DFT results

Task: estimate the r2SCAN+rVV10 result for the NbN(100)–single-layer MoTe2 interface.
Answer: equilibrium interlayer distance d_eq 2.939 angstrom, contact work function 3.130 eV and change in E_vac after adding the 2D layer 0.801 eV

Task: estimate the r2SCAN+rVV10 result for the Ru(0001)/Si2N2O(010) interface.
Answer: interlayer distance at the interface 1.82 angstrom

Task: estimate the r2SCAN+rVV10 result for the Os(0001)/PbF2(110) interface.
Answer: interlayer distance at the interface 2.14 angstrom

Q: What does r2SCAN+rVV10 give for the Cu3Au(111)/La2O3(0001) interface?
A: The interlayer distance at the interface is 2.13 angstrom.

Q: What does r2SCAN+rVV10 give for the Fe(110)/C54-structured TiSi2(010) interface?
A: The interlayer distance at the interface is 1.66 angstrom.

Q: What does r2SCAN+rVV10 give for the Pd(001)/CaF2(110) interface?
A: The interlayer distance at the interface is 2.49 angstrom.

Task: estimate the r2SCAN+rVV10 result for the In(101)/NbN(110) interface.
Answer: interlayer distance at the interface 2.26 angstrom

Q: What does r2SCAN+rVV10 give for the Pb(111)/Si2N2O(110) interface?
A: The interlayer distance at the interface is 2.24 angstrom.

Q: What does r2SCAN+rVV10 give for Ir(001) on HfO2(210) (polar orthorhombic hafnia structure)?
A: The interlayer distance at the interface is 2.08 angstrom.

Q: What does r2SCAN+rVV10 give for the Ti(0001)/TiSi(001) interface?
A: The interlayer distance at the interface is 1.81 angstrom.

Task: estimate the r2SCAN+rVV10 result for the In(101)/β-gallia-structured Ga2O3(100) interface.
Answer: interlayer distance at the interface 2.94 angstrom

Q: What does r2SCAN+rVV10 give for Ni(111) on SnO2(100) (rutile structure)?
A: The interlayer distance at the interface is 1.31 angstrom.

Task: estimate the r2SCAN+rVV10 result for the Sn(100)/SnO2(101) interface.
Answer: interlayer distance at the interface 2.09 angstrom

Task: estimate the r2SCAN+rVV10 result for the Au(001)/SrF2(111) interface.
Answer: interlayer distance at the interface 2.68 angstrom

Task: estimate the r2SCAN+rVV10 result for Cu(111) on YOF(0001) (rhombohedral oxyfluoride structure).
Answer: interlayer distance at the interface 2.43 angstrom

Task: estimate the r2SCAN+rVV10 result for the Au(111)/ZrSiO4(101) interface.
Answer: interlayer distance at the interface 2.56 angstrom

Task: estimate the r2SCAN+rVV10 result for the Rh(111)/V-terminated VB2(0001) interface.
Answer: interlayer distance at the interface 2.09 angstrom

Q: What does r2SCAN+rVV10 give for In(101) on LaAlO3(10−10) (rhombohedral perovskite structure)?
A: The interlayer distance at the interface is 2.21 angstrom.